DFT results

DFT (r2SCAN) predicts that CaHfO3 (space group Cmcm) has a volume of the conventional unit cell (20 atoms) of 248.6 Å³.
DFT (r2SCAN) predicts that Ni2Cu3Al6 (space group Immm) has a volume of the conventional unit cell of 289.5 Å³ and a number of formula units Z of 2.
r2SCAN+rVV10 gives Bi2OS2 (space group P4/nmm) a volume of the conventional unit cell of 216.8 Å³, a number of atoms in the cell of 10 and a volume per atom of 21.68 Å³.
DFT (r2SCAN) predicts that glauberite (Na2CaS2O8) has a volume of the conventional unit cell (Z = 4) of 656.2 Å³.
DFT-PBEsol predicts that Cu3Au-type Ir3Nb has a volume of the conventional unit cell of 58.51 Å³ and a number of formula units Z of 1.
DFT-PBEsol gives MoNbN2 (space group P-6m2) a volume of the conventional unit cell (4 atoms) of 40.55 Å³.
r2SCAN+rVV10 predicts that Ga2BeSiP4 (space group I-4) has a volume of the conventional unit cell (16 atoms) of 291.8 Å³.
vdW-DF-cx gives Sn5Li2 (space group P4/mbm) a volume of the conventional unit cell of 333.2 Å³ and a number of formula units Z of 2.
SevenNet-l3i5 (machine-learned potential) gives CuAu2Co2Sb (space group P-6m2) a volume of the conventional unit cell (Z = 1) of 92.47 Å³ and a volume per atom of 15.41 Å³.
DFT (r2SCAN) predicts that ordered Rb0.5K0.5TlBr2 (space group P2/m) has a volume of the conventional unit cell of 305.3 Å³ and a number of atoms in the cell of 8.
DFT (r2SCAN) predicts that Zn2SCl2 (space group I-4m2) has a volume of the conventional unit cell (10 atoms) of 230.6 Å³ and a volume per atom of 23.06 Å³.
r2SCAN-L gives HfPt2Au (space group I4/mmm) a volume of the conventional unit cell of 135.5 Å³, a number of formula units Z of 2 and a volume per atom of 16.93 Å³.
MS2 predicts that BeCdSnSiP4 (space group I-4) has a volume of the conventional unit cell (16 atoms) of 329.4 Å³ and a volume per atom of 20.59 Å³.
PET-OMat-S (machine-learned potential) gives LaOCl (space group P4/nmm) a volume of the conventional unit cell (6 atoms) of 119.1 Å³.
DFT (LDA) gives A15 IrV3 a volume of the conventional unit cell of 103.5 Å³ and a number of formula units Z of 2.
DFT-PBEsol predicts that In2Mg3Ca2 (space group P-1) has a volume of the conventional unit cell (7 atoms) of 185.5 Å³.
r2SCAN+SOC gives ZrTiAs (space group I4/mmm) a volume of the conventional unit cell (12 atoms) of 212.3 Å³.
r2SCAN+rVV10 predicts that trigonal Bi2Cs3Br9 has a volume of the conventional unit cell (Z = 1) of 529.1 Å³.
DFT (r2SCAN) predicts that InHf4C2Se (space group P-6m2) has a volume of the conventional unit cell (8 atoms) of 133.9 Å³.
mBEEF predicts that HgF2 (space group Fm-3m) has a volume of the conventional unit cell (12 atoms) of 177.0 Å³.
PET-OMat-S (machine-learned potential) gives ordered Ga0.75Al0.25 (space group Pm-3m) a volume of the conventional unit cell of 72.85 Å³ and a number of atoms in the cell of 4.
DFT-PBEsol gives YInGa2Al2P6 (space group Cm) a volume of the conventional unit cell of 542.5 Å³ and a number of atoms in the cell of 24.
r2SCAN+rVV10 predicts that InSiTe3 (space group C2/m) has a volume of the conventional unit cell (20 atoms) of 633.0 Å³.
PBEsol+D3(BJ) gives Cs2AgBiBr6 (space group Fm-3m) a volume of the conventional unit cell (40 atoms) of 1348 Å³ and a volume per atom of 33.70 Å³.
DFT-PBE predicts that Sn2Si4C5Ge (space group Pm) has a volume of the conventional unit cell of 166.4 Å³, a number of atoms in the cell of 12 and a volume per atom of 13.87 Å³.
rev-vdW-DF2 predicts that PdSn2 (space group I4/mmm) has a volume of the conventional unit cell of 131.8 Å³ and a number of formula units Z of 2.
DFT (r2SCAN) predicts that RhIn2 (space group Pnma) has a volume of the conventional unit cell of 235.7 Å³, a number of formula units Z of 4 and a volume per atom of 19.64 Å³.
DFT (r2SCAN) gives AgCuMg6 (space group I4/mmm) a volume of the conventional unit cell of 311.7 Å³, a number of atoms in the cell of 16 and a volume per atom of 19.48 Å³.
DFT (r2SCAN) predicts that BeHf (space group Pm-3m) has a volume of the conventional unit cell of 30.18 Å³ and a number of atoms in the cell of 2.
DFT (r2SCAN) predicts that hcp In (space group P63/mmc) has a volume of the conventional unit cell (2 atoms) of 52.27 Å³.
r2SCAN+rVV10 predicts that Cs2GeBrCl3 (space group Aem2) has a volume of the conventional unit cell of 986.7 Å³, a number of formula units Z of 4 and a volume per atom of 35.24 Å³.
DFT (r2SCAN) gives GaAuTe2 (space group I-42d) a volume of the conventional unit cell (16 atoms) of 481.1 Å³.